Calculated properties

BaMg9Ga2 [I4_1/amd] / r2SCAN / reflectance (450 nm) 77 % / reflectance (550 nm) 74 % / reflectance (633 nm) 74 % / reflectance (650 nm) 74 %
Sc4RuAl3 [P4/mmm] / r2SCAN / reflectance (450 nm) 51 % / reflectance (550 nm) 56 % / reflectance (633 nm) 58 % / reflectance (650 nm) 58 %
YMg6Zn6 [Immm] / r2SCAN / reflectance (450 nm) 75 % / reflectance (550 nm) 76 % / reflectance (633 nm) 76 % / reflectance (650 nm) 76 %
Mg3Ag8 [C2/m] / r2SCAN / reflectance (450 nm) 55 % / reflectance (550 nm) 87 % / reflectance (633 nm) 93 % / reflectance (650 nm) 93 %
TiAu4In [Pmmm] / r2SCAN / reflectance (450 nm) 58 % / reflectance (550 nm) 54 % / reflectance (633 nm) 57 % / reflectance (650 nm) 58 %
ScTiBe2Si2 [P-3m1] / r2SCAN / reflectance (450 nm) 47 % / reflectance (550 nm) 49 % / reflectance (633 nm) 49 % / reflectance (650 nm) 49 %
Sc5Ni2 [Ibam] / r2SCAN / reflectance (450 nm) 48 % / reflectance (550 nm) 48 % / reflectance (633 nm) 50 % / reflectance (650 nm) 51 %
Zr8Co2Ru [C2/m] / r2SCAN / reflectance (450 nm) 55 % / reflectance (550 nm) 55 % / reflectance (633 nm) 57 % / reflectance (650 nm) 57 %
Co3Si [Pmmn] / r2SCAN / reflectance (450 nm) 59 % / reflectance (550 nm) 64 % / reflectance (633 nm) 64 % / reflectance (650 nm) 64 %
Ta4RhPt3 [C2/m] / r2SCAN / reflectance (450 nm) 55 % / reflectance (550 nm) 60 % / reflectance (633 nm) 60 % / reflectance (650 nm) 59 %
Mg6Rh5Ag [Cmmm] / r2SCAN / reflectance (450 nm) 53 % / reflectance (550 nm) 59 % / reflectance (633 nm) 62 % / reflectance (650 nm) 62 %
CuSn2 [Pnma] / r2SCAN / reflectance (450 nm) 78 % / reflectance (550 nm) 81 % / reflectance (633 nm) 80 % / reflectance (650 nm) 81 %